Computed values

## Mg2Ir (I4/mcm, tetragonal), 193Ir Mössbauer spectroscopy
r²SCAN results
isomer shift (IS) at the Ir site relative to Ir metal: 0.56 mm/s